First-principles data

crystal & symmetry & method & average volume per atom [Å3/atom] \\
\hline
Hf$_2$Zr$_3$Ir$_3$H & Cmcm & r2SCAN & 17.0 \\